Simulation summary

At the DFT (r2SCAN) level, Ti$_{3}$N$_{3}$Te [P4/mmm, #123] (without spin polarization) shows a shear modulus of 99.2 GPa and an elastic modulus of 244 GPa. At the r2SCAN+U level, LiFeSi2O6 [P43] shows a shear modulus of 31 GPa and an elastic modulus of 79 GPa. According to DFT (r2SCAN), BaPtTeO$_{6}$ [P312, #149] has a shear modulus of 40.6 GPa, an elastic modulus of 108 GPa, a Poisson's ratio ν of 0.33, a crystallographic density D$_{x}$ of 6.62 g/cm³, a modulus of hydrostatic compression of 97.3 GPa and a universal elastic anisotropy index of 0.86. At the DFT (PBEsol) level, Hf$_{2}$VAl$_{3}$ [R$\bar{3}$m, #166] shows a shear modulus of 98 GPa and an elastic modulus of 235 GPa. According to DFT (r2SCAN), La2Pd2Au [Cmmm] has a shear modulus of 17.7 GPa, an elastic modulus of 49.4 GPa, a Poisson's ratio ν of 0.40, a crystallographic density D$_{x}$ of 9.55 g/cm³, a modulus of hydrostatic compression of 80.4 GPa and a universal elastic anisotropy index of 2.3. According to DFT (r2SCAN), AlHf$_{3}$N$_{2}$ [P6$_{3}$/mmc, #194] has a shear modulus of 140 GPa and an elastic modulus of 338 GPa. According to r2SCAN+rVV10, natroxalate (sodium ethanedioate) has a shear modulus of 20 GPa and an elastic modulus of 53 GPa. According to r2SCAN+rVV10, C$_{6}$H$_{10}$N$_{4}$O$_{8}$S$_{2}$Zn [P$\bar{1}$, #2] has a shear modulus of 14.9 GPa, an elastic modulus of 38.7 GPa, a Poisson's ratio ν of 0.30, a crystallographic density D$_{x}$ of 2.19 g/cm³, a modulus of hydrostatic compression of 31.0 GPa and a universal elastic anisotropy index of 1.7. According to DFT (r2SCAN), TiMo3Fe8 [P3m1] has a shear modulus of 104 GPa, an elastic modulus of 262 GPa, a Poisson's ratio ν of 0.26, a crystallographic density D$_{x}$ of 8.26 g/cm³, a modulus of hydrostatic compression of 182 GPa and a universal elastic anisotropy index of 0.05. At the DFT (r2SCAN) level, Ca$_{2}$Rh$_{3}$O$_{8}$ [C2/m, #12] shows a shear modulus of 48.1 GPa, an elastic modulus of 129 GPa, a Poisson's ratio ν of 0.34, a crystallographic density D$_{x}$ of 5.22 g/cm³, a modulus of hydrostatic compression of 134 GPa and a universal elastic anisotropy index of 0.66. According to r2SCAN+rVV10, Ga2AsSe4 [P4/nnc] has a shear modulus of 23.1 GPa, an elastic modulus of 55.2 GPa, a Poisson's ratio ν of 0.20, a crystallographic density D$_{x}$ of 5.06 g/cm³, a modulus of hydrostatic compression of 28.9 GPa and a universal elastic anisotropy index of 0.48. At the r2SCAN+rVV10 level, C$_{6}$H$_{8}$Li$_{2}$O$_{4}$ [P$\bar{1}$, #2] shows a shear modulus of 9.2 GPa, an elastic modulus of 23.2 GPa, a Poisson's ratio ν of 0.26, a crystallographic density D$_{x}$ of 1.51 g/cm³, a modulus of hydrostatic compression of 15.2 GPa and a universal elastic anisotropy index of 1.3.